First-principles data

Within r²SCAN, Li2MgIrGe (R3m) is found to have a net magnetic moment μ of 0.00 μ_B/atom. Within r²SCAN, Cd$_2$ZnTeO$_6$ (No. 14) is found to have a net magnetic moment μ of 0.00 μ_B/atom. Within HSE06, LaLuSe3 (Cmcm) is found to have a net magnetic moment μ of 0.00 μ_B/atom. NaLiGa2Te4 (I-4) was studied in HSEsol, where its net magnetic moment μ equals 0.00 μ_B/atom. SrLaCu$_2$O$_4$ (No. 121) was studied in PBE, where its net magnetic moment μ equals 0.00 μ_B/atom. caesium telluride (No. 63) was studied in r²SCAN, where its net magnetic moment μ equals 0.00 μ_B/atom. WFeB (Pnma) was studied in PBE, where its net magnetic moment μ equals 0.00 μ_B/atom. MgP$_2$O$_4$F$_4$ (No. 82) was studied in r2SCAN+rVV10, where its net magnetic moment μ equals 0.00 μ_B/atom. Within r2SCAN+U, Ca$_2$Fe$_3$O$_7$ (No. 160) is found to have a net magnetic moment μ of 0.00 μ_B/atom. TlLaCd$_3$Se$_5$ (No. 160) was studied in r2SCAN+rVV10, where its net magnetic moment μ equals 0.00 μ_B/atom. cubic ThTaN$_3$ was studied in r²SCAN, where its net magnetic moment μ equals 0.00 μ_B/atom. Within PBE, Pt$_2$Cu (No. 139) is found to have a net magnetic moment μ of 0.00 μ_B/atom. corundum-type Mg$_4$Ta$_2$O$_9$ (No. 165) was studied in r²SCAN, where its net magnetic moment μ equals 0.00 μ_B/atom. Within r²SCAN, Ti4Co4Be2Si5 (I4/mmm) is found to have a net magnetic moment μ of 0.00 μ_B/atom. Sc2ZnGa (Fm-3m) was studied in PBE, where its net magnetic moment μ equals 0.00 μ_B/atom. ordered LiGa$_{0.5}$Al$_{0.5}$S$_2$ (No. 7) was studied in PBE, where its net magnetic moment μ equals 0.00 μ_B/atom.